DFT results

compound  space group  theory  remark  result
Fe(CO3)2  P-3  r2SCAN+U+rVV10  -  net spin moment 0.00 μB per atom
AuBaGe<sub>2</sub>SiSr  Fmmm, #69  r²SCAN  -  V<sub>zz</sub>(Ba) -4.31 ×10²¹ V/m²; EFG asymmetry parameter η at the Ba site 0.45; magnitude of e²qQ/h at the Ba site 24.6 MHz; highest Ba NQR frequency 12.7 MHz; V<sub>zz</sub>(Sr) -0.47 ×10²¹ V/m²; EFG asymmetry parameter η at the Sr site 0.10
cubic LaPd<sub>3</sub>(100) deposited on orthorhombic Rb<sub>2</sub>S<sub>5</sub>(001)  -  r2SCAN+rVV10  this method failed a lab check: work of separation  ideal work of separation 2.56 J m-2
AlBa<sub>2</sub>F<sub>7</sub>  C2/c, #15  r²SCAN  -  maximum polar LO phonon wavenumber 756 cm-1
CdCl<sub>3</sub>Tl  Pnma, #62  r2SCAN+rVV10  -  V<sub>zz</sub>(Tl) -3.55 ×10²¹ V/m²; EFG asymmetry parameter η at the Tl site 0.21; V<sub>zz</sub>(Cd) 3.48 ×10²¹ V/m²; EFG asymmetry parameter η at the Cd site 0.80
BaPd<sub>2</sub>Sb<sub>2</sub>Zr  P-3m1, #164  r2SCAN+rVV10  -  modulus of rigidity (G) 21.2 GPa; elastic modulus (E) 58.2 GPa; negative ratio of transverse to axial strain 0.37; density ρ 7.72 g/cc; inverse volume compressibility 72.9 GPa; universal anisotropy 14
SrCaAuP  F-43m  PBE0  -  calculated minimum direct band gap 1.543 eV
cubic NbC(100) deposited on tetragonal In(110)  -  r2SCAN+rVV10  -  ideal work of separation 1.07 J m-2; shortest interatomic distance across the interface 2.57 Å; contact potential -0.379 eV